Calculated properties

| Formula | Space group | Theory | Result |
|---|---|---|---|
| Sr2CuO2F2 | I4/mmm | vdW-DF2 | unit cell volume (Z = 2) 214.6 Å³ |
| alpha-W2C | No. 164 | PBEsol | unit cell volume (3 atoms) 37.00 Å³; volume per atom 12.33 Å³ |
| monoclinic Mg2CdZn5O8 | No. 8 | MACE-MPA-0 (machine-learned potential) | unit cell volume (32 atoms) 411.2 Å³ |
| hexagonal GeHBr3 | No. 173 | rVV10 | volume of the unit cell 290.3 Å³; number of formula units Z 2; volume per atom 29.03 Å³ |
| monoclinic Ti3NbAl4 | No. 12 | r2SCAN+SOC | volume of the conventional unit cell 258.8 Å³; number of formula units Z 2; volume per atom 16.18 Å³ |
| hexagonal Fe3Sn | No. 194 | PET-OMat-S (machine-learned potential) | conventional cell volume (8 atoms) 111.1 Å³ |
| rhombohedral B14O | No. 160 | r2SCAN | unit cell volume (hexagonal axes) 347.4 Å³; number of formula units Z 3 |
| Co2SnPO7 | Cm | PBE+U | cell volume 274.3 Å³; number of formula units Z 2 |
| Sr2GaRuO6 | I4/m | r2SCAN | volume of the unit cell 237.0 Å³; number of atoms in the cell 20; volume per atom 11.85 Å³ |
| glaserite-type Cs3NaMo2O8 | - | HSE06 | unit cell volume 294.7 Å³; number of atoms in the cell 14; volume per atom 21.05 Å³ |
| tetragonal LiMg2Zr4Cu | No. 123 | r2SCAN | cell volume (8 atoms) 167.2 Å³ |
| hexagonal ZnS | No. 194 | PET-OMat-S (machine-learned potential) | cell volume 67.45 Å³; number of atoms in the cell 4 |
| L21 NbFe2Al | - | PBE | volume of the unit cell (16 atoms) 207.4 Å³ |
| monoclinic PbCu2O2 | No. 15 | r2SCANh | unit cell volume 301.2 Å³; number of formula units Z 4 |
| rhombohedral Mg2N | No. 166 | optB86b-vdW | cell volume (hexagonal axes, Z = 3) 138.7 Å³; volume per atom 15.41 Å³ |
| tetragonal Cu2InBSe4 | No. 82 | HSE06 | unit cell volume (Z = 2) 332.8 Å³ |
| monoclinic Cu2CdGeTeS3 | No. 8 | r2SCAN+rVV10 | unit-cell volume (16 atoms) 343.5 Å³ |
| trigonal Mg3ZnI8 | No. 164 | rev-vdW-DF2 | unit cell volume 403.6 Å³; number of atoms in the cell 12 |
| half-Heusler ZrNiSn | - | r2SCAN | cell volume 228.6 Å³; number of atoms in the cell 12; volume per atom 19.05 Å³ |
| Na2(OH)I | Cmcm | PBE | volume of the unit cell 1284 Å³; number of formula units Z 8 |
| BaTaRuAs2 | I-4m2 | SevenNet-0 (machine-learned potential) | unit cell volume (10 atoms) 226.1 Å³ |
| hexagonal SrRh3Pt2 | No. 191 | r2SCAN | volume of the conventional unit cell (Z = 1) 107.5 Å³ |
| orthorhombic CdSc4Hf(AsO4)6 | No. 44 | r2SCAN | unit cell volume (72 atoms) 846.0 Å³ |
| monoclinic Lu2OS2 | No. 14 | r2SCAN | volume of the conventional unit cell (Z = 4) 364.5 Å³ |
| tetragonal Cd2GeSiP4 | No. 82 | r2SCAN | unit cell volume 349.4 Å³; number of formula units Z 2 |
| monoclinic SbBO3 | No. 4 | rev-vdW-DF2 | cell volume 140.7 Å³; number of atoms in the cell 10; volume per atom 14.07 Å³ |
| hexagonal Y7P3 | No. 186 | r2SCAN+rVV10 | cell volume 503.2 Å³; number of atoms in the cell 20 |
| trigonal Al6PAs2Sb3 | No. 156 | r2SCAN | conventional cell volume 308.0 Å³; number of formula units Z 1 |
| monoclinic In3GaN4 | No. 9 | SevenNet-0 (machine-learned potential) | unit-cell volume 477.7 Å³; number of formula units Z 4 |
| orthorhombic Zr4TiTaN6 | No. 38 | r2SCAN | cell volume V 273.6 Å³; number of formula units Z 2; volume per atom 11.40 Å³ |
| Heusler HfPd2Sn | - | PBEsol | volume of the conventional unit cell (Z = 4) 277.3 Å³ |
| orthorhombic PtPdGeSi | No. 31 | PET-OMat-S (machine-learned potential) | cell volume V 128.0 Å³; number of atoms in the cell 8 |